At the r²SCAN level, tetragonal YCu2PuO2S2 [P4mm] shows a ΔE_hull of 46 meV/atom, a cohesive energy of 5.48 eV atom⁻¹ and a ρ of 7.46 g/cm^3.
At the GGA-PBEsol level, monoclinic Sc3GaAl4N8 [Cm] shows a mean atomic volume of 11.8 Å³ per atom.
According to HSE06, Ti3RuTe6 [R-3] has a magnitude of the largest Ti magnetic moment within atomic spheres of 0.86 μ_B and a magnitude of the largest Ru magnetic moment within atomic spheres of 0.12 μ_B.
According to r²SCAN, trigonal RbPtAtO6 [P312] has a ΔE_hull of 82 meV/atom, a ρ of 6.17 g/cm^3 and a ΔHf (incl. SOC) of -0.615 eV atom⁻¹.
According to r²SCAN, orthorhombic RuTa2O7F [Cmmm] has a rigidity modulus of 123 GPa, a modulus of elasticity of 314 GPa, a Poisson's ratio of 0.28, a ρ of 7.66 g/cm^3, a B of 239 GPa and an A^U of 1.4.
According to r²SCAN, orthorhombic Ti2MoAlN2 [Imm2] has a mean atomic volume of 12.0 Å³ per atom.
According to r2SCAN+rVV10, a-Al22.6Zr10.3Ba8.2O51.2N7.7 (remark: a learned potential made the glass) has a mass density of 4.278 g/cm^3, a modulus of elasticity of 100.759 GPa, a mean cationic coordination number ⟨CN⟩ of 5.273, a mean bond length of 2.186 Å and a formation energy relative to the pure elements of -3.081 eV atom⁻¹.
At the r2SCAN with spin–orbit coupling level, triclinic Li6Nb2O7 [P-1] (remark: The undoped crystal's own electrons and holes change the coefficient by 10 μV/K or more up to 10¹⁹ per cm³ at 600 K and up to 10²⁰ at 900 K, and the second set's often at heavier doping and lower temperature too. Those values hang on the gap, and on giving electrons and holes the same relaxation time. r2SCAN usually makes a gap too narrow. HSE06 gives these bands a gap of 1.28 eV) shows an intrinsic conductivity normalised by the relaxation time τ at 300 K of 0.00094 ×10¹⁸ per Ω m s, an intrinsic conductivity normalised by the relaxation time τ at 600 K of 0.16 ×10¹⁸ per Ω m s and an intrinsic conductivity normalised by the relaxation time τ at 900 K of 1.0 ×10¹⁸ per Ω m s.